crystal, space group, functional, volume of the unit cell [Å³], number of formula units Z
Sr₂ZrTiO₆, No. 225, SevenNet-l3i5 (machine-learned potential), 538.6, 4